First-principles data

r2SCAN gives BaRhGa2 (space group #59) an electrons per atom (filled shells, Ba 5p) of 5.9, a band centre from the Fermi level (filled shells, Ba 5p) of -13.79 eV, an electrons per atom (filled shells, Rh 4d) of 8.5, a band centre from the Fermi level (filled shells, Rh 4d) of -2.31 eV, an electrons per atom (filled shells, Ga 4s) of 1.2 and a band centre from the Fermi level (filled shells, Ga 4s) of -6.41 eV.
LAK gives Cs2FeCdC6N6 (space group #225) (at 4 GPa) a calculated band gap of 4.62 eV.
r2SCAN with HSE06 band edges predicts that interstitial Er in Er2Ge2O7 (space group P41212) (in the growth that favours it most) has a formation energy with Fermi level in mid gap of 2.99 eV.
r2SCAN+U gives CaCoP2O7 (space group P-1) (at 300 K) a cubic forces at classical thermal displacements percent of harmonic of 13, a four phonon percent of heat carrying phonons scattering of 15 and a tunnelling percent of conductivity of 28.
HSE06 gives LiZn4P3 (space group #166) a calculated least direct gap of 1.82 eV and a calculated band gap with spin-orbit coupling of 1.13 eV.
r2SCAN+rVV10 with HSE06 band edges gives a Te_Cd center in Cd3ZnTe4 (space group #121) (site 4d at 0 0.5 0.25) an emission width at 300 K (electron capture at charge +1) of 0.35 eV.
r2SCAN gives AuInGa2 (space group #160) a states at Fermi level with spin-orbit coupling of 0.33 per eV per atom.
r2SCAN predicts that CoAuS2 (space group #194) (at 600 K) has a lattice thermal conductivity (a) of 16 W/(m K), a lattice thermal conductivity (b) of 16 W/(m K) and a lattice thermal conductivity (c) of 14 W/(m K).